We ran DFT (r2SCAN) on ScY₅N₆ in C2/m, #12 and found that its field gradient Vzz (Sc) is -0.076 ×10²¹ V/m², its field gradient's asymmetry (Sc) is 0.04, its quadrupole coupling size (Sc) is 0.404 MHz and its highest NQR line (Sc) is 0.086 MHz.
When IrMg₃O₆ in R-3, #148 is calculated with DFT (r2SCAN), the field gradient Vzz (Mg) is -1.20 ×10²¹ V/m², the field gradient's asymmetry (Mg) is 0.90, the quadrupole coupling size (Mg) is 5.78 MHz and the highest NQR line (Mg) is 1.55 MHz.
We ran r²SCAN+rVV10 on Ca₅Ge₂Te₂ in Cmce, #64 and found that its field gradient Vzz (Ge) is 14.8 ×10²¹ V/m², its field gradient's asymmetry (Ge) is 0.01, its quadrupole coupling size (Ge) is 70.3 MHz, its highest NQR line (Ge) is 11.7 MHz, its field gradient Vzz (Te) is 4.70 ×10²¹ V/m² and its field gradient's asymmetry (Te) is 0.96.
We ran DFT (r2SCAN) on In₂Pd₅Ba in Immm, #71 and found that its field gradient Vzz (Ba) is -3.39 ×10²¹ V/m², its field gradient's asymmetry (Ba) is 0.14, its quadrupole coupling size (Ba) is 19.3 MHz, its highest NQR line (Ba) is 9.69 MHz, its field gradient Vzz (In) is 7.88 ×10²¹ V/m² and its field gradient's asymmetry (In) is 0.39.